According to r2SCAN, NaUO2(BO3) (Pbcm) has a formation energy relative to the convex hull of 0.0 meV per atom, a cohesive energy of 6.27 eV/atom, a density of 5.49 g/cm³ and a formation energy E$_f$ calculated with spin–orbit coupling (SOC) of -2.926 eV/atom. When it is measured, the density is 5.5 g/cm³ (orthorhombic, X-ray).
According to LDA, α-TiPt has a magnetic moment per atom of 0.00 μ_B/atom.
According to r2SCAN, Dy$_4$B$_6$O$_{15}$ (C2/c) (T/K = 600) has a 50% quantile of the κ$_L$-weighted phonon frequency distribution of 66 cm-1 and a 90% quantile of the κ$_L$-weighted phonon frequency distribution of 580 cm-1.
According to r2SCAN+U, InCrF$_6$ (R$\bar{3}$) (remark: the magnetic order is undecided) has a magnetic moment per atom of 0.38 μ_B/atom.
At the r2SCAN with spin–orbit coupling level, conduction electrons in BaCa$_2$S$_3$ (P$\bar{3}$m1) shows a max. power factor/τ (T = 300 K) of 11 ×10¹⁰ W/(m K² s), a max. power factor/τ (T = 600 K) of 29 ×10¹⁰ W/(m K² s) and a max. power factor/τ (T = 900 K) of 49 ×10¹⁰ W/(m K² s).
According to r2SCAN, Ba$_2$SrMg$_3$ (P4/mmm) has a mean atoms-in-molecules (AIM) basin volume for Ba of 36.5 Å^3, a mean atoms-in-molecules (AIM) basin volume for Sr of 26.1 Å^3 and a mean atoms-in-molecules (AIM) basin volume for Mg of 47.4 Å^3.
At the r2SCAN+rVV10 level, Ag$_2$CdSnSe$_2$S$_2$ (Fmm2) shows a bulk elastic modulus of 57 GPa.
According to r2SCAN+U+rVV10, K$_4$MnBr$_6$ (R$\bar{3}$c) has an avg. Bader charge (K) of 0.85 e, an avg. Bader charge (Mn) of 1.35 e and an avg. Bader charge (Br) of -0.79 e.
According to r2SCAN, Zr$_4$CuSi$_4$ (C2/m) has a real part ε$_1$ of the complex permittivity for 633 nm light of 4.2 and an imaginary permittivity ε″ at 633 nm of 20.
At the r2SCAN level, TlCdPCl6 (P312) shows a volume per atom of 29.3 Å³ per atom.
At the r2SCAN level, the NiGa$_5$(1 0 1) surface (I4/mcm) (outermost layer half a plane of Ga, subsurface Ga) shows a work function Φ of 4.39 eV.
According to PET-MAD-S 1.6 (machine-learned potential), Ta$_3$Mo$_5$ (Cmmm) has a softest optical mode frequency at q = 0 (negative if unstable) of 116.1 cm-1.